First-principles data

Compound & Symmetry & System & Theory & Result \\
\hline
hexagonal Fe$_{2}$Si (diiron silicide) & P$\bar{6}$2m & - & r²SCAN & hyperbolic window width 0.00 eV; average imaginary part of the interband relative permittivity (800–2500 nm) 39 \\
orthorhombic W-Mo-Ni compound WMoNi$_{4}$ & Pmmm & - & r²SCAN & volume per atom 12.1 Å3/atom \\
tetragonal cesium zinc arsenide (CsZnAs) & P4/nmm & - & optB88-vdW & ΔH$_{f}$ -0.48 eV/atom \\
monoclinic lithium cobalt titanium oxide (Li$_{4}$CoTiO$_{6}$) & C2 & - & r2SCAN+U shifted to the HSE06 gap & RI (long-wavelength limit) 2.25; high-frequency dielectric constant ε$_{∞}$ 5.07; n(589 nm) 2.39; long-wavelength Δn 0.174; birefringence (λ = 589 nm) 0.227; reciprocal dispersive power 11 \\
trigonal manganese platinum oxide (MnPt$_{2}$O$_{6}$) & P$\bar{3}$1m & - & r²SCAN & distance to the convex hull 150 meV atom⁻¹; atomisation energy per atom 4.45 eV/atom; density 9.90 g/cc; formation energy E$_{f}$ calculated with spin–orbit coupling (SOC) -0.958 eV/atom \\
Mg6TiO8 & Fm-3m & - & r²SCAN & electron polaron coupling constant α 5.81; Fröhlich electron-phonon coupling parameter for holes 6.44; mean energy of the longitudinal polar phonons 85 meV \\
monoclinic Ba$_{2}$GeSe$_{4}$ & P2$_{1}$/m & biaxial ε$_{∥}$ = +2%, (100) plane & HSE & theoretical lowest direct band-gap energy E$_{dir}$ 2.515 eV \\
trigonal Co$_{2}$ReO$_{4}$(OH)$_{3}$ & P$\bar{3}$ & - & r2SCAN+U+rVV10 & exfoliation energy 12.7 meV/Å^2; non-dispersion part of the exfoliation energy 3.2 meV/Å^2 \\
trigonal tantalum chromium carbide (TaCrC) & P3m1 & biaxial ε$_{∥}$ = +0.75%, (11$\bar{2}$0) plane & GGA-PBEsol & wavenumber of the lowest-lying optical phonon at the Brillouin zone centre (negative if imaginary) 197.6 1/cm \\
orthorhombic Zn$_{3}$Ga$_{8}$O$_{3}$N$_{8}$HF & Cmc2$_{1}$ & - & HSE06+D3 & theoretical E$_{g}$ 2.48 eV \\
antiperovskite Ni$_{3}$InN & - & - & r²SCAN & transition temperature T$_{c}$ calculated with μ* set to 0.10 0.00 K; transition temperature T$_{c}$ calculated with μ* set to 0.16 0.00 K \\
monoclinic In$_{4}$AlP$_{2}$As$_{3}$ & Cm & - & r²SCAN & ΔH$_{f}$ -0.43 eV/atom \\